r²SCAN+U predicts that YBi3Cr4O12 (Pm) has an upper bound on the polarization switching barrier of 83.7 meV atom⁻¹, a potential-well depth of the polar phase (upper limit) of 83.7 meV atom⁻¹, an upper bound on the ideal switching field of 247 MV/cm and an energy of the nonpolar reference structure relative to the polar phase of 83.7 meV atom⁻¹.

r2SCAN predicts that Li2CdGeS4 (Pmn21) has an upper bound on the polarization switching barrier of 162 meV atom⁻¹, a potential-well depth of the polar phase (upper limit) of 162 meV atom⁻¹ and an energy of the nonpolar reference structure relative to the polar phase of 162 meV atom⁻¹.